Simulation summary

CaFeAl11 [C2/m]; DFT (r2SCAN); energy above the convex hull: 39 meV atom⁻¹; cohesive energy (E_coh): 3.68 eV/atom; N(E_F): 0.41 per eV per atom; Sommerfeld parameter γ from the bare DOS at E_F: 12.5 mJ/(mol K²); mass density: 3.01 g/cm^3
Hf2Mn3Ru [P63/mmc, no. 194]; DFT (r2SCAN); energy above the convex hull: 72 meV atom⁻¹; cohesive energy (E_coh): 5.10 eV/atom; N(E_F): 0.84 per eV per atom; Sommerfeld parameter γ from the bare DOS at E_F: 11.94 mJ/(mol K²); mass density: 11.03 g/cm^3; formation energy with SOC: -0.317 eV/atom
Ca4RhAg2 [R-3m]; DFT (r2SCAN); energy above the convex hull: 73 meV atom⁻¹; cohesive energy (E_coh): 3.04 eV/atom; N(E_F): 0.46 per eV per atom; Sommerfeld parameter γ from the bare DOS at E_F: 7.49 mJ/(mol K²); mass density: 4.29 g/cm^3
CaIrAs [Cmcm, no. 63]; DFT (r2SCAN); energy above the convex hull: 35 meV atom⁻¹; cohesive energy (E_coh): 4.88 eV/atom; N(E_F): 0.29 per eV per atom; Sommerfeld parameter γ from the bare DOS at E_F: 2.01 mJ/(mol K²); mass density: 8.96 g/cm^3; formation energy with SOC: -0.837 eV/atom
Hf6WZn5 [Cmmm, no. 65]; DFT (r2SCAN); energy above the convex hull: 16 meV atom⁻¹; cohesive energy (E_coh): 4.67 eV/atom; N(E_F): 0.63 per eV per atom; Sommerfeld parameter γ from the bare DOS at E_F: 17.8 mJ/(mol K²); mass density: 12.23 g/cm^3; formation energy with SOC: -0.211 eV/atom
MgZrNi [Cmcm, no. 63]; DFT (r2SCAN); energy above the convex hull: 9 meV atom⁻¹; cohesive energy (E_coh): 4.32 eV/atom; N(E_F): 0.48 per eV per atom; Sommerfeld parameter γ from the bare DOS at E_F: 3.39 mJ/(mol K²); mass density: 5.21 g/cm^3
InTi5Se8 [C2/m]; DFT (r2SCAN); energy above the convex hull: 11 meV atom⁻¹; cohesive energy (E_coh): 4.54 eV/atom; N(E_F): 0.36 per eV per atom; Sommerfeld parameter γ from the bare DOS at E_F: 11.9 mJ/(mol K²); mass density: 5.40 g/cm^3
La4CuGa12 [Im-3m]; DFT (r2SCAN); energy above the convex hull: 127 meV atom⁻¹; cohesive energy (E_coh): 3.69 eV/atom; N(E_F): 0.35 per eV per atom; Sommerfeld parameter γ from the bare DOS at E_F: 14.3 mJ/(mol K²); mass density: 6.84 g/cm^3
Pt9In2Bi [P4/mmm]; DFT (r2SCAN); energy above the convex hull: 20 meV atom⁻¹; cohesive energy (E_coh): 5.17 eV/atom; N(E_F): 0.48 per eV per atom; Sommerfeld parameter γ from the bare DOS at E_F: 13.6 mJ/(mol K²); mass density: 18.27 g/cm^3; formation energy with SOC: -0.257 eV/atom
La8Si3Te4S [R-3m, no. 166]; r2SCAN+rVV10; energy above the convex hull: 9 meV atom⁻¹; cohesive energy (E_coh): 5.43 eV/atom; N(E_F): 0.33 per eV per atom; Sommerfeld parameter γ from the bare DOS at E_F: 12.5 mJ/(mol K²); mass density: 5.71 g/cm^3; formation energy with SOC: -1.587 eV/atom
TaRh8 [I4/mmm, no. 139]; DFT (r2SCAN); energy above the convex hull: 22 meV atom⁻¹; cohesive energy (E_coh): 5.99 eV/atom; N(E_F): 0.96 per eV per atom; Sommerfeld parameter γ from the bare DOS at E_F: 20.34 mJ/(mol K²); mass density: 13.14 g/cm^3; formation energy with SOC: -0.268 eV/atom
Au3ZnGa2 [Pmmn, no. 59]; DFT (r2SCAN); energy above the convex hull: 20 meV atom⁻¹; cohesive energy (E_coh): 3.11 eV/atom; N(E_F): 0.20 per eV per atom; Sommerfeld parameter γ from the bare DOS at E_F: 2.82 mJ/(mol K²); mass density: 13.03 g/cm^3; formation energy with SOC: -0.215 eV/atom
Ti2Ag3 [P4/nmm, no. 129]; DFT (r2SCAN); energy above the convex hull: 64 meV atom⁻¹; cohesive energy (E_coh): 3.58 eV/atom; N(E_F): 0.41 per eV per atom; Sommerfeld parameter γ from the bare DOS at E_F: 4.85 mJ/(mol K²); mass density: 8.24 g/cm^3
Ni2VS3 [P21/m, no. 11]; r2SCAN+rVV10; energy above the convex hull: 113 meV atom⁻¹; cohesive energy (E_coh): 4.69 eV/atom; N(E_F): 0.46 per eV per atom; Sommerfeld parameter γ from the bare DOS at E_F: 6.54 mJ/(mol K²); mass density: 4.55 g/cm^3
BiNiTe [Pmn21]; DFT (r2SCAN); energy above the convex hull: 0.0 meV atom⁻¹; cohesive energy (E_coh): 3.23 eV/atom; N(E_F): 0.61 per eV per atom; Sommerfeld parameter γ from the bare DOS at E_F: 4.29 mJ/(mol K²); mass density: 9.38 g/cm^3; formation energy with SOC: -0.127 eV/atom
LaIn2Bi3 [Cmmm, no. 65]; r2SCAN+rVV10; energy above the convex hull: 130 meV atom⁻¹; cohesive energy (E_coh): 3.19 eV/atom; N(E_F): 0.38 per eV per atom; Sommerfeld parameter γ from the bare DOS at E_F: 5.34 mJ/(mol K²); mass density: 9.09 g/cm^3; formation energy with SOC: -0.336 eV/atom
LaCu3O4 [Pm-3n, no. 223]; r2SCAN+U; energy above the convex hull: 79 meV atom⁻¹; N(E_F): 0.22 per eV per atom; Sommerfeld parameter γ from the bare DOS at E_F: 4.24 mJ/(mol K²); mass density: 6.83 g/cm^3
Zr2SnC MAX phase [P63/mmc]; DFT (r2SCAN); energy above the convex hull: 0.0 meV atom⁻¹; cohesive energy (E_coh): 6.44 eV/atom; N(E_F): 0.39 per eV per atom; Sommerfeld parameter γ from the bare DOS at E_F: 3.68 mJ/(mol K²); mass density: 7.19 g/cm^3; formation energy with SOC: -0.880 eV/atom [lab value: density = 7.2 g/cm³ (theoretical density from lattice parameters)]
SrAu3Si [P4/nmm]; DFT (r2SCAN); energy above the convex hull: 0.0 meV atom⁻¹; cohesive energy (E_coh): 3.95 eV/atom; N(E_F): 0.42 per eV per atom; Sommerfeld parameter γ from the bare DOS at E_F: 4.95 mJ/(mol K²); mass density: 10.95 g/cm^3; formation energy with SOC: -0.615 eV/atom
CePu4Co3 [P4/mbm]; DFT (r2SCAN); energy above the convex hull: 92 meV atom⁻¹; cohesive energy (E_coh): 3.87 eV/atom; N(E_F): 1.11 per eV per atom; Sommerfeld parameter γ from the bare DOS at E_F: 20.88 mJ/(mol K²); mass density: 13.26 g/cm^3; formation energy with SOC: -0.003 eV/atom
Tm5Ir3 [P4/ncc, no. 130]; DFT (r2SCAN) (remark: 4f levels left out); energy above the convex hull: 0.0 meV atom⁻¹; N(E_F): 0.56 per eV per atom; Sommerfeld parameter γ from the bare DOS at E_F: 10.56 mJ/(mol K²); mass density: 13.28 g/cm^3; formation energy with SOC: -0.989 eV/atom
SrIr2Ga2B [P4/mmm, no. 123]; DFT (r2SCAN); energy above the convex hull: 81 meV atom⁻¹; cohesive energy (E_coh): 5.23 eV/atom; N(E_F): 0.48 per eV per atom; Sommerfeld parameter γ from the bare DOS at E_F: 6.72 mJ/(mol K²); mass density: 10.21 g/cm^3; formation energy with SOC: -0.560 eV/atom
Mg5CuIn4 [P4/mmm, no. 123]; DFT (r2SCAN); energy above the convex hull: 22 meV atom⁻¹; cohesive energy (E_coh): 2.32 eV/atom; N(E_F): 0.37 per eV per atom; Sommerfeld parameter γ from the bare DOS at E_F: 8.7 mJ/(mol K²); mass density: 5.05 g/cm^3
VW3Se8 [P-6m2, no. 187]; r2SCAN+rVV10; energy above the convex hull: 6 meV atom⁻¹; cohesive energy (E_coh): 4.98 eV/atom; N(E_F): 0.05 per eV per atom; Sommerfeld parameter γ from the bare DOS at E_F: 1.4 mJ/(mol K²); mass density: 8.22 g/cm^3; formation energy with SOC: -0.650 eV/atom